DFT results

Formula, Symmetry, Method, Volume of the unit cell [Å³], Number of atoms in the cell, Volume per atom [Å³]
Mn2IrCo2NiAl2, Imma, SevenNet-l3i5 (machine-learned potential), 400.0, 32, 12.50